Calculated properties

Formula  Space group  Theory  Remark  Result
intermetallic Rh2AgCu3  P4/mmm, No. 123  AM05  another spin order may be lower  total spin moment 0.94 μB/formula unit
intermetallic FeCo3  P-6m2, No. 187  revTPSS  -  magnetic moment 7.30 μB/formula unit
HfCl (hafnium chloride)  R-3m, No. 166  r2SCAN+rVV10  -  magnetic moment 0.00 μB per formula unit
C3Sb4  P-43m  r2SCAN+rVV10  -  total magnetic moment 0.00 μB per formula unit
Co4SiGe  Pmc2_1, No. 26  hybrid DFT (HSE06)  doubtful: the cell isn't fully relaxed; another spin order may be lower  net magnetic moment 5.79 μB/formula unit
Ni4Be8Ge (nickel beryllium germanide)  I4/m, No. 87  DFT (r2SCAN)  -  total spin moment 0.00 μB/formula unit
TlNiO3 (thallium nickel oxide)  Pnma, No. 62  DFT (PBEsol)  -  magnetic moment per formula unit 0.07 μB
BiAs (bismuth arsenide)  R3m, No. 160  r2SCAN+D4  -  magnetic moment per formula unit 0.00 μB